Calculated properties

r2SCAN+rVV10 predicts that Sr2Hf3S8 in C2/m, monoclinic has an effective mass of holes at 8° to the c-axis of 1.2 mₑ, a m*_h,b of 1.5 mₑ and a m_h* (8° from a*) of 4.1 mₑ.

r2SCAN+rVV10 predicts that C6H8Cu2I2N2 in P-1, triclinic has a hole effective mass m_h* at 7° from [010] of 3.0 mₑ, a m* of holes at 15° from the a-axis of 7.8 mₑ and a hole effective mass m_h* at 3° from the (001) normal of 45 mₑ.

r2SCAN+rVV10 gives GaUI6 in C2/m, monoclinic a m* of holes at 4° from the a-axis of 1.5 mₑ, a hole effective mass m_h* at 4° from the (001) normal of 2.0 mₑ and a m*_h,b of 7.8 mₑ.

r2SCAN meta-GGA gives SrCaPdO3 in Imm2, orthorhombic a m*_h,b of 0.63 mₑ and an effective mass of holes in the a direction of 5.9 mₑ.

r2SCAN+rVV10 predicts that Ag2RuBr4F2 in C2/m, monoclinic has a m*_h,b of 1.4 mₑ, a m_h* (13° from a*) of 5.8 mₑ and an effective mass of holes at 13° to the c-axis of 29 mₑ.

r2SCAN+rVV10 gives C8H10N4O4S in P-1, triclinic a m* of holes at 5° from the a-axis of 3.5 mₑ and a hole effective mass m_h* at 4° from [010] of 26 mₑ.

r2SCAN+rVV10 predicts that cotunnite-type PbBr2 in Pnma has a m*_h,b of 1.3 mₑ, an effective mass of holes in the a direction of 1.9 mₑ and an effective hole mass along the crystallographic c axis of 3.1 mₑ.

r2SCAN+rVV10 predicts that C5H8FNO2 in P212121 has an effective mass of holes in the a direction of 14 mₑ, an effective hole mass along the crystallographic c axis of 18 mₑ and a m*_h,b of 22 mₑ.

r2SCAN meta-GGA predicts that SrNb4O11 in P6_322, hexagonal has a hole effective mass in the ab plane of 2.6 mₑ and an effective hole mass along the crystallographic c axis of 9.6 mₑ.

r2SCAN+rVV10 gives ordered AuSe0.5S0.5 in Cm, monoclinic a hole mass along an axis tilted 10° from [101] of 0.32 mₑ, a m*_h,b of 0.62 mₑ and a hole mass along an axis tilted 6° from [10−1] of 1.3 mₑ.